## CuIn2NaTe4 (I-4)
r²SCAN+rVV10 results
formation energy: -0.48 eV atom⁻¹

## Ruddlesden–Popper Br7Cs3Pb2
r²SCAN shifted to the HSE06 gap+SOC results
static refractive index n(0): 2.03
high-frequency dielectric constant: 4.14
real refractive index (589 nm): 2.20
birefringence Δn at long wavelengths: 0.078
optical birefringence at 589 nm: 0.109
optical absorption edge at 1 μm⁻¹ (direct transitions only): 1.61 eV

## rutile hafnia, Zr_Hf defect
r²SCAN with HSE06 band edges results
remark: further charges may be stable
trap level E_t − E_v (−4/−2): 5.41 eV

## Al10LaPd2 (Fmmm)
r²SCAN results
V_zz(La): -4.29 ×10²¹ V/m²
(V_xx − V_yy)/V_zz at the La site: 0.24
La quadrupolar coupling constant C_Q (absolute value): 21.4 MHz
highest zero-field quadrupole resonance frequency of the La nuclei: 4.55 MHz
V_zz(Pd): -7.17 ×10²¹ V/m²
(V_xx − V_yy)/V_zz at the Pd site: 0.10

## Ga5InP4Sb2 (P3m1)
r²SCAN0 results
atomic volume: 23.5 A^3/atom

## MnNbTa (I4mm)
r²SCAN results
imaginary part of the dielectric constant due to interband transitions at 0.5 eV: 44
imaginary part of the dielectric constant due to interband transitions at 0.75 eV: 36
imaginary part of the dielectric constant due to interband transitions at 1 eV: 25
imaginary part of the dielectric constant due to interband transitions at 1.25 eV: 28
imaginary part of the dielectric constant due to interband transitions at 1.5 eV: 34
imaginary part of the dielectric constant due to interband transitions at 2 eV: 39

## Hf2S3SnTe3 (P3m1)
HSE results
computed band-gap energy: 0.00 eV

## AgLa2 (I4/mcm)
r²SCAN results
density of states at the Fermi level: 1.17 per eV per atom

## AgF6LaZn (P4_2nm)
r²SCAN results
band-gap shift per unit pressure: -27.0 meV/GPa
computed ∂E_g/∂(ln V): 1.95 eV
computed logarithmic volume derivative of the minimum direct bandgap: 2.05 eV
inverse volume compressibility: 72.0 GPa

## MgNiAu6 (P4/mmm)
r²SCAN results
imaginary part of the dielectric constant due to interband transitions at 0.5 eV: 104
imaginary part of the dielectric constant due to interband transitions at 0.75 eV: 51
imaginary part of the dielectric constant due to interband transitions at 1 eV: 32
imaginary part of the dielectric constant due to interband transitions at 1.25 eV: 23
imaginary part of the dielectric constant due to interband transitions at 1.5 eV: 19
imaginary part of the dielectric constant due to interband transitions at 2 eV: 11

## B4Ga3O12Sr (R32)
r²SCAN results
J_s: 0.058 T
spin polarization at E_F: -100 %

## AgLaSe2 (P-42_1m)
r²SCAN+rVV10 results
nearest-neighbour Ag–Se distance: 2.75 Å
nearest-neighbour La–Se distance: 2.95 Å